{"compound": "non-crystalline La0.1818Si0.1818O0.6364", "system": "Al dopant on a La site (Al_La)", "method": "HSE06", "remark": "this method missed its lab check; a learned potential made the glass", "spread (1σ) across sites of the vertical defect level above E_v for charge +1 to 0 [eV]": 0.17}
{"compound": "non-crystalline In0.1429Ga0.1429Zn0.1429O0.5714", "system": "W dopant on an In site (W_In)", "method": "HSE06", "remark": "this method missed its lab check; a learned potential made the glass", "spread (1σ) across sites of the vertical defect level above E_v for charge +2 to +3 [eV]": 0.17, "spread (1σ) across sites of the vertical defect level above E_v for charge +1 to +2 [eV]": 0.13}
{"compound": "non-crystalline Si0.4N0.4O0.2", "system": "Pd dopant on a Si site (Pd_Si)", "method": "HSE06", "remark": "this method missed its lab check in oxides; a learned potential made the glass; only 3 of 6 sites gave a value", "spread (1σ) across sites of the vertical defect level above E_v for charge -1 to 0 [eV]": 0.17}
{"compound": "amorphous La2Hf2O7", "system": "Ta on Hf's site", "method": "HSE06", "remark": "this method missed its lab check; a learned potential made the glass; only 2 of 6 sites gave a value", "spread (1σ) across sites of the vertical defect level above E_v for charge 0 to -1 [eV]": 0.20}